## BaIn3I5 (space group Cmcm), H interstitial
r2SCAN+rVV10, against HSE06's band edges results
defect's acceptor level, above the valence-band top: 0.66 eV
defect's deepest level, from the nearer band edge: 0.66 eV